Simulation summary

Crystal & Space group & Theory & Result \\
\hline
orthorhombic Al3PdMg & Pnma, #62 & r2SCAN & avg. Bader vol. (Mg) 7.4 Å³; avg. Bader vol. (Pd) 34.7 Å³; avg. Bader vol. (Al) 15.3 Å³ \\
Ti2CBi & Pmmn & r²SCAN+rVV10 & avg. Bader vol. (Ti) 10.7 Å³; avg. Bader vol. (C) 13.3 Å³; avg. Bader vol. (Bi) 35.7 Å³ \\
orthorhombic AuNi3N & Pmmm, #47 & r2SCAN & avg. Bader vol. (Ni) 10.0 Å³; avg. Bader vol. (Au) 18.3 Å³; avg. Bader vol. (N) 7.7 Å³ \\
monoclinic CrCuP2S6 & P2_1/c, #14 & r²SCAN+rVV10 & avg. Bader vol. (Cu) 14.8 Å³; avg. Bader vol. (Cr) 10.2 Å³; avg. Bader vol. (P) 11.1 Å³; avg. Bader vol. (S) 24.9 Å³ \\
KCuGa2Cl8 & P-3 & r²SCAN+rVV10 & avg. Bader vol. (K) 23.1 Å³; avg. Bader vol. (Cu) 12.0 Å³; avg. Bader vol. (Ga) 11.0 Å³; avg. Bader vol. (Cl) 29.4 Å³ \\
Lu2S3 & Pnma & r2SCAN & avg. Bader vol. (Lu) 13.6 Å³; avg. Bader vol. (S) 24.8 Å³ \\
monoclinic Pt3RhCo4 & C2/m, #12 & r2SCAN & avg. Bader vol. (Co) 10.5 Å³; avg. Bader vol. (Rh) 14.2 Å³; avg. Bader vol. (Pt) 16.3 Å³ \\
hexagonal Pt5Fe & P-62m, #189 & r2SCAN & avg. Bader vol. (Fe) 9.8 Å³; avg. Bader vol. (Pt) 16.0 Å³ \\
tetragonal Am3AlO5 & I4/mcm, #140 & r2SCAN & avg. Bader vol. (Al) 3.4 Å³; avg. Bader vol. (Am) 18.5 Å³; avg. Bader vol. (O) 13.2 Å³ \\
monoclinic Au2Ag6Pd & C2/m, #12 & r2SCAN & avg. Bader vol. (Pd) 17.6 Å³; avg. Bader vol. (Ag) 16.4 Å³; avg. Bader vol. (Au) 19.1 Å³ \\
tetragonal Ni5FeAs & P4/mmm, #123 & r2SCAN & avg. Bader vol. (Fe) 10.3 Å³; avg. Bader vol. (Ni) 11.5 Å³; avg. Bader vol. (As) 15.4 Å³ \\
cubic YbB12 & Fm-3m, #225 & r2SCAN & avg. Bader vol. (Yb) 12.4 Å³; avg. Bader vol. (B) 7.6 Å³ \\
monoclinic LaSeO4F & C2/m, #12 & r2SCAN & avg. Bader vol. (La) 18.1 Å³; avg. Bader vol. (Se) 8.3 Å³; avg. Bader vol. (O) 17.2 Å³; avg. Bader vol. (F) 16.9 Å³ \\
Sr2InNpO6 & P21/c & r²SCAN+U & avg. Bader vol. (Sr) 16.7 Å³; avg. Bader vol. (In) 11.6 Å³; avg. Bader vol. (Np) 14.7 Å³; avg. Bader vol. (O) 14.4 Å³ \\
monoclinic VZrO4 & P2/c, #13 & r²SCAN+U & avg. Bader vol. (Zr) 9.7 Å³; avg. Bader vol. (V) 7.1 Å³; avg. Bader vol. (O) 11.4 Å³ \\
GaSn4Sb5 & R3m & r²SCAN+rVV10 & avg. Bader vol. (Ga) 20.9 Å³; avg. Bader vol. (Sn) 35.5 Å³; avg. Bader vol. (Sb) 40.7 Å³ \\
monoclinic K2Ni(C4O2S2)2·2H2O & P2_1/c, #14 & r²SCAN+rVV10 & avg. Bader vol. (K) 19.5 Å³; avg. Bader vol. (Ni) 14.9 Å³; avg. Bader vol. (H) 2.7 Å³; avg. Bader vol. (C) 9.0 Å³; avg. Bader vol. (O) 18.7 Å³; avg. Bader vol. (S) 27.4 Å³ \\
Sr5AgIn4 & P4/mmm & r2SCAN & avg. Bader vol. (Sr) 21.9 Å³; avg. Bader vol. (Ag) 40.0 Å³; avg. Bader vol. (In) 44.4 Å³ \\
trigonal Zn7CaO8 & P3m1, #156 & r2SCAN & avg. Bader vol. (Ca) 12.2 Å³; avg. Bader vol. (Zn) 10.8 Å³; avg. Bader vol. (O) 13.8 Å³ \\
rhombohedral GaZnPS & R3m, #160 & r2SCAN & avg. Bader vol. (Zn) 13.8 Å³; avg. Bader vol. (Ga) 14.2 Å³; avg. Bader vol. (P) 25.9 Å³; avg. Bader vol. (S) 26.0 Å³ \\
tetragonal WCdSbO6 & P4_2nm, #102 & r²SCAN+U & avg. Bader vol. (Cd) 13.4 Å³; avg. Bader vol. (W) 9.9 Å³; avg. Bader vol. (Sb) 9.3 Å³; avg. Bader vol. (O) 12.8 Å³ \\
tetragonal GaPt4V5 & P4/mmm, #123 & r2SCAN & avg. Bader vol. (V) 10.3 Å³; avg. Bader vol. (Pt) 18.6 Å³; avg. Bader vol. (Ga) 16.6 Å³ \\
cubic InTm & Pm-3m, #221 & r2SCAN & avg. Bader vol. (Tm) 18.7 Å³; avg. Bader vol. (In) 31.7 Å³ \\
Mn2PdAu9 & P4/mmm & r2SCAN & avg. Bader vol. (Mn) 11.2 Å³; avg. Bader vol. (Pd) 15.6 Å³; avg. Bader vol. (Au) 18.5 Å³ \\